Computed values

Q: What does DFT-PBE give for rhombohedral ScLuO3 (R-3c, rhombohedral)?
A: The volume of the conventional unit cell (hexagonal axes, Z = 6) is 402.8 Å³.